Simulation summary

According to DFT-r2SCAN, Mg2SSe (R-3m, no. 166) has a static relative permittivity of 16.0.

According to DFT-r2SCAN, K2Mo6O24SrTh2 (P-1, no. 2) has a calculated minimum direct band gap of 2.99 eV and a calculated E_gap with SO coupling of 2.96 eV.

According to r²SCAN+SOC, C19H18O2 (Cc, no. 9) has a valence-band spin-splitting energy of 0.00 meV and a spin-orbit-induced spin splitting in the conduction band of 0.00 meV.

According to r²SCAN+U, Al3CoO6 (R3, no. 146) (600 K) has a κL ∥ a (within one 100 nm grain) of 10 W m⁻¹ K⁻¹, a grain-interior phonon thermal conductivity parallel to b at 100 nm grain size of 10 W m⁻¹ K⁻¹ and a grain-interior phonon thermal conductivity parallel to c at 100 nm grain size of 11 W m⁻¹ K⁻¹.

According to r²SCAN with HSE06 band edges, Si on Al's site in Ba2AlNbO6 (Fm-3m) (remark: further charges may be stable) has a transition level ε(0/+) measured from the VBM of 3.87 eV.

According to r²SCAN+U+rVV10, arupite (Ni3(PO4)2·8H2O) has a second-order elastic constant C11 of 116 GPa, a second-order elastic constant C12 of 23.9 GPa, a second-order elastic constant C13 of 63.1 GPa, a second-order elastic constant C22 of 71.0 GPa, a second-order elastic constant C23 of 31.3 GPa and a second-order elastic constant C33 of 139 GPa.

At the DFT-r2SCAN level, Sr2Pd6Sb3 (P-62m) shows an ε2^inter(0.5 eV) of 42, an ε2^inter(0.75 eV) of 36, an ε2^inter(1 eV) of 30, an ε2^inter(1.25 eV) of 28, an ε2^inter(1.5 eV) of 23 and an ε2^inter(2 eV) of 19.

At the DFT-r2SCAN level, FeNb2V (P4/mmm, no. 123) shows a ⟨ε2^inter⟩ (800–2500 nm) of 45.

At the r²SCAN+rVV10 level, plumboselite (Pb3O2(SeO3)) (Cmc21) shows a calculated bandgap of 3.00 eV.

According to r²SCAN+rVV10, K2NpRh2Se6 (C2/m, no. 12) has a distance to the convex hull of 31 meV/atom, a cohesive energy (E_coh) of 4.24 eV atom⁻¹, a D_calc of 5.86 g/cm^3 and a formation energy E_f calculated with spin–orbit coupling (SOC) of -1.092 eV atom⁻¹.

According to DFT-r2SCAN, CdZn3Te4 (P-43m) has a thermal-expansion term (dE_g/dT)_TE at 300 K of -0.11 meV/K, a thermal-expansion term of the zero-point band-gap renormalisation of -16 meV and a thermal expansion contribution to the band gap renormalization at 300 K (including zero-point expansion) of -38 meV.

According to r²SCAN+rVV10, a WSi2N4/GaTe van der Waals heterostructure has an Eb of 15.9 meV/Å², an interlayer distance of 3.64 Å and an interface dipole potential step of -0.111 eV.

At the DFT-HSE06 level, Ba3Ir2MgO9 (P63/mmc, no. 194) shows a smallest principal electron effective mass of 7.1 m_e, a maximum electron effective mass m*e,max over all directions of 23 m_e, an electron density-of-states effective mass of 11 m_e, an effective DOS Nc (T = 300 K) of 8.5e+20 cm⁻³, a hole mass of 8.8 m_e and a smallest principal hole effective mass of 5.9 m_e.

At the DFT-r2SCAN level, BaN2Zr(100) (P4/nmm, no. 129) (BaN2Zr-terminated, with BaN2Zr beneath) shows a surface energy γ of 1.09 J m⁻².

At the HISS level, the (100) surface of MgCd4Se5 (I-4) (4.8 Å film) (remark: doubtful: it includes the strain energy of another functional's geometry) shows a surface energy γ of 0.56 J m⁻².

According to DFT-r2SCAN, Rb2ScSe4Y (P2/m, no. 10) (ε = +2.4% along [001], all other strain components zero) has a lowest ω_opt(Γ) (< 0 if imaginary) of 58.21 1/cm, a mean clamped-ion dielectric constant of 5.243 and a n∞ (orientational average) of 2.290.

According to DFT-r2SCAN, AlFeNbNi (F-43m, no. 216) has an average volume per atom of 13.2 Å^3/atom.

According to DD-RSH-CAM, Ba2Cl2MgSe2 (I4/mmm, no. 139) (with the lattice vectors of Ba2MgS2Cl2) has a calculated smallest valence-to-conduction band gap at the same k-point of 4.165 eV.

At the RPA, on RPBE's structures level, the (010) surface of Mo2BC (molybdenum borocarbide) (Cmcm, no. 63) (sites: 1) shows a ΔE_H* (RPA) of -0.29 eV, a RPA adsorption energy of OH of -0.27 eV and a RPA adsorption energy of H relative to that of OH of -0.01 eV.

According to HSE06+SOC, AuInTe2 (I-42m) has an intrinsic Seebeck coefficient at 900 K with DOS scattering of -911 μV/K.

According to vdW-DF-C09, SrCu2O3 (Cmmm) (at 5 GPa) has an average volume per atom of 12.5 Å^3/atom.

According to DFT-r2SCAN, La12ScCo7 (R-3) has a D(EF) of 0.89 per eV per atom.

According to r²SCAN+rVV10, Ba3CaS6Sr2 (C2/m, no. 12) has an average volume per atom of 29.1 Å^3/atom.

According to DFT-r2SCAN, CoFe7(112) (C2/m, no. 12) (CoFe7-terminated, with CoFe7 beneath) has a local magnetic moment of the topmost Fe atoms of 2.97 Bohr magnetons and a local magnetic moment of the topmost Co atoms of 1.94 Bohr magnetons.